{"compound": "La5RhSi2", "space_group": "Pnma", "method": "DFT (r2SCAN)", "energy above the ground-state hull [meV per atom]": 0.0, "cohesive energy per atom [eV atom⁻¹]": 5.01, "N(EF) [per eV per atom]": 0.63, "Sommerfeld constant without mass enhancement [mJ/(mol K²)]": 11.84, "D_calc [g/cm^3]": 6.14}
{"compound": "Rh₂RuO₆", "space_group": "P4₂/mnm", "method": "DFT (r2SCAN)", "energy above the ground-state hull [meV per atom]": 0.0, "cohesive energy per atom [eV atom⁻¹]": 4.87, "N(EF) [per eV per atom]": 0.35, "Sommerfeld constant without mass enhancement [mJ/(mol K²)]": 7.47, "D_calc [g/cm^3]": 7.16}